Simulation summary

compound & space group & method & remark & result \\
\hline
KBiO3 & I4/mcm & DFT (r2SCAN) & - & unit cell volume (20 atoms) 291.4 Å³ \\
HRhSe2 & Pmn2_1 & r2SCAN+D3(BJ) & - & unit cell volume (8 atoms) 144.7 Å³ \\
Ga3InP3Sb & Pmm2 & PET-OMAD-S (machine-learned potential) & - & unit cell volume 185.8 Å³; number of formula units Z 1; volume per atom 23.23 Å³ \\
Cd4HgS4Te & Imm2 & hybrid DFT (HSE06) & - & unit cell volume 547.2 Å³; number of formula units Z 2; volume per atom 27.36 Å³ \\
thortveitite (Sc2Si2O7) & C2/m & SevenNet-0+D3(BJ) (machine-learned potential) & - & unit cell volume 255.6 Å³; number of formula units Z 2; volume per atom 11.62 Å³ \\
Eu2CoMoO6 & Immm & PBE+U & - & unit cell volume 253.8 Å³; number of atoms in the cell 20 \\
CuGaTeS & Cc & hybrid DFT (HSE06) & - & unit cell volume 367.2 Å³; number of formula units Z 4 \\
RbCoVO4 & P6_3 & r2SCAN+U & - & unit cell volume 242.6 Å³; number of atoms in the cell 14 \\
Y3GaSe2 & Immm & DFT (r2SCAN) & - & unit cell volume 295.7 Å³; number of formula units Z 2; volume per atom 24.64 Å³ \\
antiperovskite Sc3InN & - & PET-OMAD-S (machine-learned potential) & - & unit cell volume 86.03 Å³; number of atoms in the cell 5 \\
Pb2ZrTaO6 & P4/mmm & DFT (r2SCAN) & - & unit cell volume (10 atoms) 139.1 Å³; volume per atom 13.91 Å³ \\
B20-type MnGe & - & HISS & doubtful & unit cell volume (8 atoms) 137.3 Å³ \\
GeBi2SeTe3 & R3m & DFT (LDA) & - & unit cell volume (hexagonal axes) 616.5 Å³; number of atoms in the cell 21; volume per atom 29.36 Å³ \\
TiSi2-type TiGe2 & - & DFT-PBEsol & - & unit cell volume (24 atoms) 374.5 Å³ \\
ZnMoN2 & P6_3/mmc & PET-MAD-S 1.6+D3(BJ) (machine-learned potential) & - & unit cell volume (Z = 2) 76.94 Å³ \\
CuSn3O4 & P4mm & rev-vdW-DF2 & - & unit cell volume (Z = 1) 134.0 Å³; volume per atom 16.74 Å³ \\
ScAlO3 perovskite & Pnma & DFT-PBEsol & - & unit cell volume 185.1 Å³; number of formula units Z 4; volume per atom 9.254 Å³ \\
TiOF2 & R-3 & DFT (r2SCAN) & - & unit cell volume (hexagonal axes) 1259 Å³; number of atoms in the cell 72; volume per atom 17.48 Å³ \\
YAlSiO5 & P21/c & DFT (r2SCAN) & - & unit cell volume (32 atoms) 429.1 Å³ \\
Sn4SCl6 & Imm2 & HSEsol & - & unit cell volume 578.2 Å³; number of atoms in the cell 22 \\
Sc2MoO6 & P42/mnm & DFT (r2SCAN) & - & unit cell volume (18 atoms) 210.2 Å³ \\
cubic Tl2O3 & - & DFT-PBE & - & unit cell volume 1246 Å³; number of atoms in the cell 80 \\
Pb2HgSeTe2 & P3m1 & SevenNet-0 (machine-learned potential) & - & unit cell volume 248.2 Å³; number of atoms in the cell 6 \\
antiperovskite Mn3PdN & Pm-3m & SevenNet-0 (machine-learned potential) & not the ground state & unit cell volume 61.18 Å³; number of atoms in the cell 5 \\